First-principles data

We ran PBEsol on Au<sub>3</sub>Ge<sub>2</sub> (P-1, #2) and found that its cell volume is 184.3 Å³, its number of formula units Z is 2 and its volume per atom is 18.43 Å³.

When TaNbCN (Cm) is calculated with PBEsol, the cell volume is 256.3 Å³ and the number of formula units Z is 6.

When Hf<sub>3</sub>Te<sub>2</sub>Ti (C2/m, #12) is calculated with PBEsol, the unit cell volume is 534.5 Å³, the number of formula units Z is 4 and the volume per atom is 22.27 Å³.

When IrO<sub>3</sub>Ru (P-1, #2) is calculated with r2SCAN, the cell volume V is 657.6 Å³, the number of atoms in the cell is 60 and the volume per atom is 10.96 Å³.

We ran r2SCAN on Pb<sub>2</sub>Si<sub>2</sub>Y<sub>3</sub> (P-1, #2) and found that its unit cell volume (Z = 1) is 173.7 Å³.

When Li<sub>4</sub>NiO<sub>8</sub>Pd<sub>3</sub> (C2/m, #12) is calculated with r2SCAN+U, the unit-cell volume (Z = 2) is 311.4 Å³.

We ran vdW-DF on Ge<sub>5</sub>Si (P2<sub>1</sub>, #4) and found that its cell volume V is 277.9 Å³ and its number of formula units Z is 2.

We ran PET-MAD-S 1.6 (machine-learned potential) on η-AuSn4 (Ccce) and found that its unit cell volume is 511.6 Å³, its number of formula units Z is 4 and its volume per atom is 25.58 Å³.

When SrMgVO4 (I4mm) is calculated with PBE, the cell volume V (14 atoms) is 170.7 Å³ and the volume per atom is 12.20 Å³.

We ran r2SCAN on LaPt<sub>3</sub> (R-3m, #166) and found that its volume of the conventional unit cell (hexagonal axes) is 695.9 Å³ and its number of atoms in the cell is 36.

When FeIr<sub>2</sub>Mn (I-4m2, #119) is calculated with r2SCAN, the unit cell volume (Z = 2) is 108.2 Å³.

When HgPbS<sub>2</sub> (R3m, #160) is calculated with PBE+D3(BJ), the unit cell volume (hexagonal axes) is 280.4 Å³ and the number of atoms in the cell is 12.

When BrHgMgP (R3m, #160) is calculated with PBEsol, the volume of the unit cell (hexagonal axes) is 338.6 Å³ and the number of atoms in the cell is 12.

When MnRh (Pm-3m) is calculated with PBE, the volume of the unit cell is 28.12 Å³, the number of formula units Z is 1 and the volume per atom is 14.06 Å³.

When dibarium nitride (R-3m, #166) is calculated with PBE+D3(BJ), the cell volume V (hexagonal axes, Z = 3) is 302.7 Å³ and the volume per atom is 33.63 Å³.

When Ag<sub>2</sub>I<sub>4</sub>MoO<sub>14</sub> (C2/c, #15) is calculated with PBE, the cell volume V (84 atoms) is 1324 Å³.